Calculated properties

At the r2SCAN meta-GGA level, BeMg3Se4 (P-43m) shows an average κ_L at 300 K of 20.95 W m-1 K-1 and a mean phonon thermal conductivity κ_ph at 300 K, excluding phonon-isotope scattering of 23.07 W m-1 K-1.
According to r2SCAN meta-GGA, BeLi2Si (F-43m) (remark: doubtful: two programs disagree under PBEsol) has an average κ_L at 300 K of 8.940 W m-1 K-1 and a mean phonon thermal conductivity κ_ph at 300 K, excluding phonon-isotope scattering of 9.234 W m-1 K-1.